Simulation summary

Within HSE06 + spin-orbit coupling, electrons as charge carriers in strontium hexafluorozirconate (SrZrF6) (Cmme) (remark: The electrons are so heavy that they may hop rather than move in bands, which the calculation assumes) is found to have a largest ratio of power factor to scattering time at 300 K of 8.4 ×10¹⁰ W/(m K² s), a largest ratio of power factor to scattering time at 600 K of 9.7 ×10¹⁰ W/(m K² s) and a largest ratio of power factor to scattering time at 900 K of 9.7 ×10¹⁰ W/(m K² s).